DFT results

PBEsol predicts that intermetallic Cu3Au2Sn in C2, #5 has a unit cell volume (Z = 2) of 180.3 Å³.

LDA gives YTe in P4/nmm a cell volume V of 108.1 Å³ and a number of atoms in the cell of 4.

r2SCAN+rVV10 gives Cu2HgSnTeSe3 in Cm, #8 a volume of the conventional unit cell (Z = 2) of 409.6 Å³ and a volume per atom of 25.60 Å³.

MACE-MPA-0 (machine-learned potential) gives manganese nickel nitride in P-4m2, #115 (remark: doubtful) a unit cell volume (Z = 1) of 52.81 Å³.

HSE06 gives RaPb3O4 (radium lead oxide) in P-62c, #190 a cell volume V (Z = 2) of 353.4 Å³.

PBEsol predicts that Ag2HgGeS4 in I-4 has a unit cell volume (16 atoms) of 361.0 Å³.

LDA predicts that SnSb2P2I2 in R3m has a unit cell volume (hexagonal axes) of 558.1 Å³, a number of formula units Z of 3 and a volume per atom of 26.58 Å³.

rVV10 predicts that Sn2NiF6 in P-3 has a volume of the unit cell (Z = 1) of 123.0 Å³.

BEEF-vdW predicts that MgSn2ZnTe4 (magnesium tin zinc telluride) in P2/m, #10 has a cell volume of 240.8 Å³ and a number of formula units Z of 1.

LDA gives PdNiGe (palladium nickel germanide) in P4/nmm, #129 a unit-cell volume (6 atoms) of 78.11 Å³.

PBE+D3(BJ) gives ZrHfS4 (zirconium hafnium sulfide) in P-6m2, #187 a cell volume V of 128.8 Å³, a number of formula units Z of 1 and a volume per atom of 21.47 Å³.

r2SCAN gives Pb2MnHfO6 (lead manganese hafnium oxide) in R3, #146 a volume of the unit cell (hexagonal axes, 30 atoms) of 375.0 Å³.

PBE gives PrCoP2 (praseodymium cobalt phosphide) in Cmce, #64 a unit cell volume of 568.3 Å³, a number of formula units Z of 8 and a volume per atom of 17.76 Å³.

r2SCAN predicts that Li2GeIrO6 in R3, #146 has a volume of the unit cell (hexagonal axes) of 305.7 Å³, a number of atoms in the cell of 30 and a volume per atom of 10.19 Å³.

r2SCAN+D3(BJ) predicts that intermetallic LiInAuSn in F-43m, #216 has a cell volume (Z = 4) of 319.5 Å³.

r2SCAN predicts that KCO2(NO3) in Pm has a unit-cell volume of 135.5 Å³ and a number of atoms in the cell of 8.